DFT results

## orthorhombic Mn3Ni3Sn2 (space group Amm2)
vdW-DF-C09 results
remark: another spin order may be lower
magnetic moment per formula unit: 6.90 μB

## orthorhombic Cs4BaCaH8 (space group Cmmm)
r²SCAN results
magnetic moment per formula unit: 0.00 μB

## TlIn3Te3 (space group Pnnm)
r²SCAN+rVV10 results
magnetic moment per formula unit: 0.00 μB

## tetragonal TiPd3Zn2 (space group P4/mmm)
GGA-PBEsol results
magnetic moment per formula unit: 0.33 μB

## tetragonal Fe2PdNi (space group P4/mmm)
r²SCAN results
magnetic moment per formula unit: 7.14 μB

## tetragonal ZrH (zirconium monohydride) (space group P4_2/m)
r²SCAN results
magnetic moment per formula unit: 0.00 μB

## Cr2F5 (space group C2/m)
r²SCAN+U results
magnetic moment per formula unit: 0.00 μB

## rhombohedral Cu2Cr3TaS8 (space group R-3m)
r²SCAN results
magnetic moment per formula unit: 0.00 μB

## hexagonal TiBe2 (titanium diberyllide) (space group P6/mmm)
r²SCAN results
magnetic moment per formula unit: 0.00 μB

## BiMg3O5 (space group P-1)
r²SCAN+rVV10 results
magnetic moment per formula unit: 0.00 μB

## cubic calcium titanate (space group Pm-3m)
r²SCANh results
magnetic moment per formula unit: 0.00 μB

## rhombohedral AlTi4N5 (space group R3m)
r²SCAN results
magnetic moment per formula unit: 0.00 μB

## triclinic K2Mn(SO4)2·2H2O (space group P-1)
PBE0 results
remark: in its own antiferromagnetic order
magnetic moment per formula unit: 0.00 μB

## tetragonal Sc4N3 (space group I4/mmm)
r²SCAN results
magnetic moment per formula unit: 0.00 μB

## tetragonal VMoO5 (vanadyl molybdate) (space group P4/n)
r²SCAN+D4 results
remark: in its own antiferromagnetic order
magnetic moment per formula unit: 0.00 μB

## tetragonal Cs2SiH2Br4 (space group I4/mmm)
r²SCAN+rVV10 results
magnetic moment per formula unit: 0.00 μB

## Mn7FeNi8 (space group Fmmm)
DFT-LDA results
remark: another spin order may be lower
magnetic moment per formula unit: 33.56 μB

## orthorhombic Sr4V3O10 (space group Immm)
r²SCAN+U results
magnetic moment per formula unit: 0.00 μB

## Hf5Ga4 (space group Pnma)
r²SCAN results
remark: the magnetic order is undecided
magnetic moment per formula unit: 0.68 μB

## Li2FeScO4 (space group Imma)
r²SCAN+U results
magnetic moment per formula unit: 0.00 μB

## cubic K6EuI8 (space group Fm-3m)
r²SCAN+rVV10 results
magnetic moment per formula unit: 7.00 μB

## rhombohedral CaMgZr12O26 (space group R-3)
r²SCAN+rVV10 results
magnetic moment per formula unit: 0.00 μB

## tetragonal LiAgBr2 (space group P4/mmm)
r²SCAN+rVV10 results
magnetic moment per formula unit: 0.00 μB

## orthorhombic CrCoNi (space group Imm2)
r²SCAN results
magnetic moment per formula unit: 0.00 μB

## triclinic Li2CuW2O8 (space group P-1)
revPBE results
remark: other calculations of this phase find no net moment
magnetic moment per formula unit: 1.00 μB

## hexagonal GeICl (space group P6_3mc)
r²SCAN+rVV10 results
magnetic moment per formula unit: 0.00 μB

## rhombohedral Y2ScNi9 (space group R-3m)
r²SCAN results
magnetic moment per formula unit: 1.85 μB

## Nb2SiTe4 (space group P-1)
r²SCAN+rVV10 results
magnetic moment per formula unit: 0.00 μB

## G-phase Ti6Co7Al16
r²SCAN results
magnetic moment per formula unit: 3.73 μB

## hexagonal vanadium disilicide
OFR2 results
magnetic moment per formula unit: 0.00 μB

## tetragonal MgIn2Te4 (magnesium indium telluride) (space group I-4)
r²SCAN results
magnetic moment per formula unit: 0.00 μB

## Nb2Sb3S5 (space group P-6m2)
vdW-DF-cx results
magnetic moment per formula unit: 0.00 μB